Computed values

With r2SCAN+rVV10, we obtain for melt-quenched amorphous Zr$_{0.57}$Mg$_{0.29}$La$_{0.14}$O$_{0.66}$N$_{0.66}$ (remark: a learned potential made the glass; this method failed its lab check; its conductivities tend to be low) an Allen-Feldman thermal conductivity at 100 K of 0.445 W/m·K, an Allen-Feldman thermal conductivity at 150 K of 0.625 W/m·K, an Allen-Feldman thermal conductivity at 200 K of 0.752 W/m·K, an Allen-Feldman thermal conductivity at 250 K of 0.839 W/m·K, an Allen-Feldman thermal conductivity at 400 K of 0.973 W/m·K and an Allen-Feldman thermal conductivity at 500 K of 1.01 W/m·K.
With r²SCAN, we obtain for Ti$_{6}$Co$_{5}$Pd [Immm] an average Ti Bader charge of 1.33 e, an average Co Bader charge of -1.26 e and an average Pd Bader charge of -1.67 e.
With r²SCAN, we obtain for Pd$_{8}$InGa$_{2}$ (001) [Immm] (thickness t = 6.1 Å) a computed energy gap of 0.00 eV.
Calculations on NaAg$_{2}$AcF$_{8}$ [I422] with HSE06 yield a magnitude of the largest Ag magnetic moment within atomic spheres of 0.62 μB.
With a dielectric-dependent hybrid + spin-orbit coupling, we obtain for the SrTi$_{0.25}$Ge$_{0.75}$O$_{3}$/AgNbO$_{3}$ interface (substrate: SrTi$_{0.25}$Ge$_{0.75}$O$_{3}$(001)) a valence band offset E$_{v}$(SrTi$_{0.25}$Ge$_{0.75}$O$_{3}$) − E$_{v}$(AgNbO$_{3}$) of -0.980 eV, a computed energy gap of SrTi$_{0.25}$Ge$_{0.75}$O$_{3}$ of 4.438 eV and a computed energy gap of AgNbO$_{3}$ of 1.959 eV.
With SOGGA, we obtain for ordered In$_{0.25}$Ga$_{0.75}$P [P3m1] (remark: doubtful: it includes the strain energy of another functional's geometry) an E$_{f}$ of -0.28 eV atom⁻¹.
With r2SCAN + spin-orbit coupling, we obtain for holes in SiTe [Cmc2$_{1}$] (remark: The undoped crystal's own electrons and holes change the coefficient by 10 μV/K or more up to 10¹⁸ per cm³ at 600 K and up to 10¹⁹ at 900 K, and the second set's often at heavier doping and lower temperature too. Those values, of which some even have their sign reversed, hang on the gap, and on giving electrons and holes the same relaxation time. r2SCAN usually makes a gap too narrow. HSE06 gives these bands a gap of 0.91 eV) a thermopower S with 1e+18 carriers/cm³ at 300 K of 563 uV/K, a thermopower S with 1e+19 carriers/cm³ at 300 K of 369 uV/K, a thermopower S with 1e+20 carriers/cm³ at 300 K of 199 uV/K and a thermopower S with 1e+21 carriers/cm³ at 300 K of 71 uV/K.
With HSE06, we obtain for the Mo-Sn pair (MoIn–SnIn) in bixbyite In$_{2}$O$_{3}$ [Ia$\bar{3}$] a (+4/+3) transition level above the valence band of 1.27 eV, a (+4/+3) transition level below the conduction band of 1.33 eV, a (+3/+2) triple donor level above the valence band of 2.04 eV and a (+3/+2) triple donor level below the conduction band of 0.56 eV.
Calculations on Hf$_{4}$CN (110) [I4$_{1}$md] (thickness t = 8.0 Å) with vdW-DF2 yield a WF of 3.79 eV.
With r²SCAN, we obtain for a Mg dopant on a Na site (MgNa) (site 1 of 2) in Na$_{2}$TlSbI$_{6}$ [R3] (on 1 of 8 sublattice sites) a cell parameter a of 7.998 Å, a cell length c of 22.44 Å, an average nearest-neighbor distance at the 6-coordinate dopant site of 2.963 Å and a per-atom volume change ΔV/V$_{0}$ of -0.527 %.
With r²SCAN, we obtain for the Ru 3d core level of Ru$_{3}$IrO$_{8}$ [Immm] (reference: ruthenium, in space group 194) a XPS binding energy referenced to E$_{F}$ of 280.65 eV, a chemical shift of the core level of 0.65 eV, an initial-state CLS of 0.64 eV and a final-state contribution to the core-level shift of 0.01 eV.
With HSE06, we obtain for Al3BN2P2 [Cm] a computed energy gap of 1.13 eV.
With r²SCAN, we obtain for ScTiPt$_{2}$ [P4/mmm] a maximum local magnetic moment of 0.44 μB, a magnetization of 0.00 T, an abs((N_↑ − N_↓)/(N_↑ + N_↓)) at E$_{F}$ of 0.00 % and a lowest energy among non-FM spin configurations, referenced to FM of -4 meV per magnetic atom.
In the lab, TaN (phase not stated) shows a bulk modulus of 288 GPa. Calculations on δ-TaN [Fm$\bar{3}$m] with r²SCAN yield a K$_{0}$ of 354 GPa.
With r²SCAN, we obtain for CaMgInGa [F$\bar{4}$3m] (remark: metallic, and in good metals electrons carry most of the heat) a ratio of bulk modulus to shear modulus of 3.34, a P-wave velocity V$_{P}$ of 3.69 km/s, a transverse sound velocity of 1.71 km/s, a mean sound velocity v$_{m}$ of 1.92 km/s, a Debye temperature (Θ$_{D}$) of 200 K and an amorphous limit of the lattice thermal conductivity of 0.48 W/m·K.
Calculations on RhPt3 [Pm-3m] (+2.4% biaxial strain in the (001) plane) with HSE06 yield a DOS within ~0.2 eV of E$_{F}$ of 1.286 states/eV per atom, an average Fermi velocity of 3.895 10⁵ m/s, an energy relative to the unstrained structure of 8.280 meV/atom and a mean biaxial stress (tension positive) of 3.338 GPa.